Sr2CoCuP2 in P-6m2
functional: r2SCAN
magnitude of the Co quadrupole coupling constant: 91.5 MHz
highest pure quadrupole resonance frequency of cobalt: 17.7 MHz
principal EFG component Vzz at the Cu site: 13.0 ×10²¹ V/m²
quadrupole asymmetry parameter for copper: 0.01
magnitude of the Cu quadrupole coupling constant: 69.3 MHz
highest pure quadrupole resonance frequency of copper: 34.6 MHz

C40H32N2O2 in C2
functional: r2SCAN+rVV10
magnitude of the N quadrupole coupling constant: 3.80 MHz
highest pure quadrupole resonance frequency of nitrogen: 2.91 MHz